crystal & symmetry & functional & remark & result \\
\hline
HfZrRuCo & F-43m & DFT-HSE06 & without LO-TO splitting & highest Γ-point phonon frequency 203 cm-1 \\
CaGa2H2 & P-3m1 & TASK & - & computed band gap 0.00 eV \\
Rb3Na2AuSb2 & R-3m & r2SCAN+rVV10 & - & formation energy -0.58 eV atom⁻¹ \\
La$_{5}$Ta$_{2}$O$_{12}$ & C2/m, No. 12 & DFT-r2SCAN & - & net magnetic moment μ 0.00 μ_B/atom \\